First-principles data

crystal; symmetry; system; expt.; theory; result
NiAuSe4; P2/m; -; -; DFT (r2SCAN); "E_hull 11 meV atom⁻¹; cohesive energy E_c 3.23 eV atom⁻¹; Fermi-level density of states 0.23 per eV per atom; unenhanced Sommerfeld coefficient γ 3.30 mJ/(mol K²); ρ 7.34 g/cm^3; formation energy per atom including spin-orbit coupling -0.200 eV atom⁻¹"
Mn₃Pt; P6₃/mmc, No. 194; -; -; PBEsol+DMFT; Sommerfeld coefficient γ 7.092 mJ/(mol K²)
Rh₃Ru₄Ti; Pmm2, No. 25; -; -; PBEsol+DMFT; Sommerfeld coefficient γ 20.832 mJ/(mol K²)
FeGaTeO₆; P3̄1c, No. 163; -; -; r2SCAN, quasi-harmonic to first order, at constant pressure, with the electrons' part, if any; heat capacity at constant pressure at 300 K (r2SCAN) 166.5 J/(mol K)
Mn₆Si₃Ge; R3m, No. 160; pressurized to 6 GPa; -; PBEsol+DMFT; Sommerfeld coefficient γ 88.17 mJ/(mol K²)
LaPdAgIn; R3m; -; -; DFT (r2SCAN); "E_hull 72 meV atom⁻¹; cohesive energy E_c 3.92 eV atom⁻¹; Fermi-level density of states 0.93 per eV per atom; unenhanced Sommerfeld coefficient γ 8.80 mJ/(mol K²); ρ 8.27 g/cm^3"
YAu2Zn3; P6/mmm; -; -; DFT (r2SCAN); "E_hull 0.0 meV atom⁻¹; cohesive energy E_c 3.10 eV atom⁻¹; Fermi-level density of states 0.41 per eV per atom; unenhanced Sommerfeld coefficient γ 5.76 mJ/(mol K²); ρ 10.51 g/cm^3; formation energy per atom including spin-orbit coupling -0.556 eV atom⁻¹"
Mg₂ZnS₃; Cc, No. 9; -; -; DFT (r2SCAN); "S_vib at 50 K 13.2 J/(mol K); S_vib at 100 K 45.0 J/(mol K); S_vib at 200 K 109.8 J/(mol K); S_vib at 298 K 159.6 J/(mol K); S_vib at 600 K 257.4 J/(mol K); S_vib at 1000 K 331.8 J/(mol K)"
Ti2AuN; R-3m; -; -; DFT (r2SCAN); "E_hull 42 meV atom⁻¹; cohesive energy E_c 5.61 eV atom⁻¹; Fermi-level density of states 0.26 per eV per atom; unenhanced Sommerfeld coefficient γ 2.48 mJ/(mol K²); ρ 9.51 g/cm^3; formation energy per atom including spin-orbit coupling -1.232 eV atom⁻¹"
CaIrZnSi₂; I4̄m2, No. 119; -; -; DFT (r2SCAN); "E_hull 90 meV atom⁻¹; cohesive energy E_c 4.61 eV atom⁻¹; Fermi-level density of states 0.49 per eV per atom; unenhanced Sommerfeld coefficient γ 5.70 mJ/(mol K²); ρ 6.98 g/cm^3; formation energy per atom including spin-orbit coupling -0.600 eV atom⁻¹"
HfTiN; C2/m; -; -; DFT (r2SCAN); "E_hull 36 meV atom⁻¹; cohesive energy E_c 6.65 eV atom⁻¹; Fermi-level density of states 0.77 per eV per atom; unenhanced Sommerfeld coefficient γ 5.43 mJ/(mol K²); ρ 9.53 g/cm^3; formation energy per atom including spin-orbit coupling -1.377 eV atom⁻¹"
Ni₃Sn₄; C2/m, No. 12; -; heat capacity 177 J/(mol K) (298 K); DFT (r2SCAN); "isobaric heat capacity at 300 K 173.6 J/(mol K); gravimetric heat capacity (T = 300 K) 0.266 kJ/(kg K); electronic contribution to the heat capacity 2.1 J/(mol K)"
La₃Au₄Zn₂; Amm2, No. 38; -; -; DFT (r2SCAN); "E_hull 36 meV atom⁻¹; cohesive energy E_c 3.92 eV atom⁻¹; Fermi-level density of states 0.64 per eV per atom; unenhanced Sommerfeld coefficient γ 13.59 mJ/(mol K²); ρ 10.54 g/cm^3; formation energy per atom including spin-orbit coupling -0.782 eV atom⁻¹"
Heusler ZrRu₂Sn; -; -; -; DFT (r2SCAN); "lowest zone-center optical phonon frequency (negative if imaginary) 186.7 1/cm; isotropically averaged linear thermal expansion coefficient (TEC) at 300 K 6.777 ppm/K; Grüneisen coefficient at a temperature of 300 K 1.823; Cp (300 K) 94.88 J/(mol K); standard entropy at 298.15 K 122.40 J/(mol K)"
Rb₂ZnBe₂Te₄; Ibam, No. 72; -; -; r2SCAN+rVV10, quasi-harmonic to first order, at constant pressure, with the electrons' part, if any; heat capacity at constant pressure at 300 K (r2SCAN) 214.2 J/(mol K)
YGa; Cmcm; -; -; DFT (PBEsol); "lowest zone-center optical phonon frequency (negative if imaginary) 97.67 1/cm; isotropically averaged linear thermal expansion coefficient (TEC) at 300 K 10.68 ppm/K; Grüneisen coefficient at a temperature of 300 K 1.325; Cp (300 K) 49.90 J/(mol K); standard entropy at 298.15 K 76.78 J/(mol K)"